Simulation summary

1. LaYAgIn (space group F-43m, No. 216): r2SCAN unscreened Drude plasma frequency ħω_p 2.22 eV, lowest volume plasmon energy Ep 11.41 eV, solar absorptance of an opaque sample 45 %, daylight transmission at 10 nm thickness 28 %, avg. Im ε_inter for λ from 800 to 2500 nm 35
2. LaPd2Au (space group R-3m, No. 166): r2SCAN unscreened Drude plasma frequency ħω_p 4.94 eV, lowest bare plasma energy over all polarisations 3.46 eV, lowest volume plasmon energy Ep 9.70 eV, solar absorptance of an opaque sample 45 %, daylight transmission at 10 nm thickness 35 %, spectral width of the hyperbolic regime 0.00 eV
3. Ca2GaGe (space group Amm2): r2SCAN unscreened Drude plasma frequency ħω_p 2.61 eV, lowest bare plasma energy over all polarisations 1.29 eV, lowest volume plasmon energy Ep 12.56 eV, threshold photon energy ħω_ib for interband absorption 0.39 eV, solar absorptance of an opaque sample 55 %, daylight transmission at 10 nm thickness 27 %
4. CaAg4Al6 (space group P-6m2): r2SCAN unscreened Drude plasma frequency ħω_p 4.73 eV, lowest bare plasma energy over all polarisations 4.15 eV, lowest volume plasmon energy Ep 12.87 eV, −Re(ε)/Im(ε) at a wavelength of 633 nm 0.60, solar absorptance of an opaque sample 29 %, daylight transmission at 10 nm thickness 21 %
5. SrMgZn11 (space group C2/m, No. 12): r2SCAN unscreened Drude plasma frequency ħω_p 5.63 eV, lowest bare plasma energy over all polarisations 4.88 eV, lowest volume plasmon energy Ep 11.50 eV, −Re(ε)/Im(ε) at a wavelength of 633 nm 0.83, solar absorptance of an opaque sample 23 %, daylight transmission at 10 nm thickness 13 %
6. Ba2Pd4SnAs3 (space group P-4m2): r2SCAN unscreened Drude plasma frequency ħω_p 3.95 eV, lowest bare plasma energy over all polarisations 2.43 eV, lowest volume plasmon energy Ep 12.40 eV, −Re(ε)/Im(ε) at a wavelength of 633 nm 0.68, solar absorptance of an opaque sample 43 %, daylight transmission at 10 nm thickness 55 %
7. ordered LaIn0.8Ga0.2 (space group P4/mmm, No. 123): r2SCAN unscreened Drude plasma frequency ħω_p 3.04 eV, lowest bare plasma energy over all polarisations 2.73 eV, lowest volume plasmon energy Ep 11.72 eV, −Re(ε)/Im(ε) at a wavelength of 633 nm 0.10, solar absorptance of an opaque sample 38 %, daylight transmission at 10 nm thickness 20 %
8. Pt8Zn2Sb (space group C2/m, No. 12): r2SCAN unscreened Drude plasma frequency ħω_p 3.66 eV, lowest bare plasma energy over all polarisations 3.38 eV, lowest volume plasmon energy Ep 21.82 eV, −Re(ε)/Im(ε) at a wavelength of 633 nm 0.24, solar absorptance of an opaque sample 36 %, daylight transmission at 10 nm thickness 20 %
9. Sc2WRuC3 (space group Cm, No. 8): r2SCAN unscreened Drude plasma frequency ħω_p 2.88 eV, lowest bare plasma energy over all polarisations 2.47 eV, lowest volume plasmon energy Ep 12.78 eV, solar absorptance of an opaque sample 48 %, daylight transmission at 10 nm thickness 28 %, spectral width of the hyperbolic regime 0.00 eV
10. Nb2Ni3Al (space group P63/mmc, No. 194): r2SCAN unscreened Drude plasma frequency ħω_p 3.38 eV, lowest bare plasma energy over all polarisations 3.25 eV, lowest volume plasmon energy Ep 18.76 eV, −Re(ε)/Im(ε) at a wavelength of 633 nm 0.03, solar absorptance of an opaque sample 38 %, daylight transmission at 10 nm thickness 16 %
11. Sc5Rh4Al (space group P4/mmm): r2SCAN unscreened Drude plasma frequency ħω_p 3.75 eV, lowest bare plasma energy over all polarisations 3.41 eV, lowest volume plasmon energy Ep 11.89 eV, −Re(ε)/Im(ε) at a wavelength of 633 nm 0.26, solar absorptance of an opaque sample 43 %, daylight transmission at 10 nm thickness 37 %
12. Mg2Pd2Al3 (space group C2/m, No. 12): r2SCAN unscreened Drude plasma frequency ħω_p 5.59 eV, lowest bare plasma energy over all polarisations 4.14 eV, lowest volume plasmon energy Ep 15.62 eV, −Re(ε)/Im(ε) at a wavelength of 633 nm 0.19, solar absorptance of an opaque sample 34 %, daylight transmission at 10 nm thickness 22 %
13. LaPd2P2 (space group I4/mmm, No. 139): r2SCAN unscreened Drude plasma frequency ħω_p 4.31 eV, lowest bare plasma energy over all polarisations 4.09 eV, lowest volume plasmon energy Ep 15.02 eV, solar absorptance of an opaque sample 52 %, daylight transmission at 10 nm thickness 37 %, spectral width of the hyperbolic regime 0.00 eV
14. Ba2Au6InAl (space group C2/m, No. 12): r2SCAN unscreened Drude plasma frequency ħω_p 3.59 eV, lowest bare plasma energy over all polarisations 3.09 eV, lowest volume plasmon energy Ep 7.65 eV, −Re(ε)/Im(ε) at a wavelength of 633 nm 0.52, solar absorptance of an opaque sample 37 %, daylight transmission at 10 nm thickness 32 %
15. Y4GeSbSe2 (space group P2/m, No. 10): r2SCAN+rVV10 unscreened Drude plasma frequency ħω_p 3.71 eV, lowest bare plasma energy over all polarisations 3.63 eV, lowest volume plasmon energy Ep 0.98 eV, above-plasmon transparency window width 0.00 eV, solar absorptance of an opaque sample 63 %, daylight transmission at 10 nm thickness 43 %
16. BaSr6Mg6 (space group Immm): r2SCAN unscreened Drude plasma frequency ħω_p 2.90 eV, lowest bare plasma energy over all polarisations 2.78 eV, lowest volume plasmon energy Ep 8.45 eV, −Re(ε)/Im(ε) at a wavelength of 633 nm 1.3, solar absorptance of an opaque sample 27 %, daylight transmission at 10 nm thickness 52 %
17. BaSrAuGe3 (space group Fmmm, No. 69): r2SCAN unscreened Drude plasma frequency ħω_p 1.65 eV, lowest bare plasma energy over all polarisations 1.11 eV, lowest volume plasmon energy Ep 11.74 eV, solar absorptance of an opaque sample 56 %, daylight transmission at 10 nm thickness 28 %, spectral width of the hyperbolic regime 0.00 eV
18. Mg7In5 (space group C2/m): r2SCAN unscreened Drude plasma frequency ħω_p 6.34 eV, lowest bare plasma energy over all polarisations 5.92 eV, lowest volume plasmon energy Ep 11.35 eV, −Re(ε)/Im(ε) at a wavelength of 633 nm 2.1, solar absorptance of an opaque sample 13 %, daylight transmission at 10 nm thickness 16 %
19. Ti5Rh3 (space group P4/mmm, No. 123): r2SCAN unscreened Drude plasma frequency ħω_p 3.41 eV, lowest bare plasma energy over all polarisations 1.75 eV, lowest volume plasmon energy Ep 10.19 eV, solar absorptance of an opaque sample 41 %, daylight transmission at 10 nm thickness 19 %, spectral width of the hyperbolic regime 0.00 eV
20. Pd2InBi (space group P4/mmm, No. 123): r2SCAN unscreened Drude plasma frequency ħω_p 6.22 eV, lowest bare plasma energy over all polarisations 5.64 eV, lowest volume plasmon energy Ep 11.15 eV, −Re(ε)/Im(ε) at a wavelength of 633 nm 0.04, solar absorptance of an opaque sample 36 %, daylight transmission at 10 nm thickness 20 %
21. BaAg2Al5 (space group Immm, No. 71): r2SCAN unscreened Drude plasma frequency ħω_p 5.01 eV, lowest bare plasma energy over all polarisations 4.19 eV, lowest volume plasmon energy Ep 12.15 eV, solar absorptance of an opaque sample 38 %, daylight transmission at 10 nm thickness 14 %, spectral width of the hyperbolic regime 0.00 eV
22. CaRh6Sn6 (space group Immm, No. 71): r2SCAN unscreened Drude plasma frequency ħω_p 4.06 eV, lowest bare plasma energy over all polarisations 1.90 eV, lowest volume plasmon energy Ep 15.44 eV, solar absorptance of an opaque sample 44 %, daylight transmission at 10 nm thickness 29 %, spectral width of the hyperbolic regime 0.69 eV
23. SrRh3Al2 (space group P6/mmm, No. 191): r2SCAN unscreened Drude plasma frequency ħω_p 5.23 eV, lowest bare plasma energy over all polarisations 3.41 eV, lowest volume plasmon energy Ep 13.01 eV, −Re(ε)/Im(ε) at a wavelength of 633 nm 0.82, solar absorptance of an opaque sample 35 %, daylight transmission at 10 nm thickness 37 %
24. LaScNi2Si2 (space group P-3m1, No. 164): r2SCAN unscreened Drude plasma frequency ħω_p 3.82 eV, lowest bare plasma energy over all polarisations 3.43 eV, lowest volume plasmon energy Ep 14.88 eV, solar absorptance of an opaque sample 52 %, daylight transmission at 10 nm thickness 33 %, spectral width of the hyperbolic regime 0.00 eV